We ran DFT-r2SCAN on CaCrTeO₆ [P-31c, No. 163] and found that its Ca RMS displacement per axis at 0 K is 0.049 Å, its Cr RMS displacement per axis at 0 K is 0.038 Å, its Te RMS displacement per axis at 0 K is 0.030 Å and its O RMS displacement per axis at 0 K is 0.055 Å.

We ran BEEF-vdW on a neutral vacancy on the oxygen sublattice (site 1 of 3) in CdSnGeO₅ [C2/c, No. 15] (pure-element reservoirs, 32-atom supercell) (remark: doubtful: it includes the strain energy of another functional's geometry) and found that its formation energy E_f is 3.22 eV.

We ran r2SCAN+rVV10 shifted to the HSE06 gap on CaMg3Br8 [R-3m] and found that its zero-frequency electronic refractive index is 1.83, its electronic dielectric constant is 3.33, its refractive index at a wavelength of 589 nm is 1.86, its birefringence Δn at long wavelengths is 0.027, its birefringence at 589 nm is 0.030 and its constringence is 36.

We ran r2SCAN+rVV10 on C₁₃H₈O₃S [C2/c, No. 15] and found that its b-axis hole effective mass is 5.5 m_0, its m_h* (5° from a*) is 6.7 m_0 and its m_h* (5° from c) is 41 m_0.

When TlNO₃-III is calculated with r2SCAN shifted to the HSE06 gap, the n_a(589 nm) is 1.95, the n_b(589 nm) is 1.90 and the index of refraction along c at a wavelength of 589 nm is 1.97. Experimentally, TlNO3 (Pnma) has a refractive index of 1.817 (orthorhombic, at 589 nm).

When PdCoSn [P4/nmm, No. 129] is calculated with DFT-PBEsol, the magnetization M is 0.29 μB/atom.

When hole-type charge carriers in CuSnSeF [P4/nmm, No. 129] is calculated with r2SCAN + spin-orbit coupling (remark: The undoped crystal's own electrons and holes change the coefficient by 10 μV/K or more up to 10¹⁸ per cm³ at 600 K and up to 10¹⁹ at 900 K, and the second set's often at heavier doping and lower temperature too. Those values, of which some even have their sign reversed, hang on the gap, and on giving electrons and holes the same relaxation time. r2SCAN usually makes a gap too narrow. HSE06 gives these bands a gap of 1.23 eV), the thermopower S with 1e+18 carriers/cm³ at 300 K is 643 uV/K, the thermopower S with 1e+19 carriers/cm³ at 300 K is 445 uV/K, the thermopower S with 1e+20 carriers/cm³ at 300 K is 251 uV/K and the thermopower S with 1e+21 carriers/cm³ at 300 K is 80 uV/K.

We ran HSE06 + spin-orbit coupling on holes in Sr(PF6)F [P-1] and found that its thermopower S with 1e+18 carriers/cm³ at 300 K is 707 uV/K, its thermopower S with 1e+19 carriers/cm³ at 300 K is 508 uV/K, its thermopower S with 1e+20 carriers/cm³ at 300 K is 308 uV/K and its thermopower S with 1e+21 carriers/cm³ at 300 K is 91 uV/K.